Calculated properties

BaB2Se4 (Cc, No. 9) by r2SCAN+rVV10 => hole eff. mass (6° from [101]) 1.0 m_e, m_h* (∥ b) 2.8 m_e, [10−1] hole mass 2.9 m_e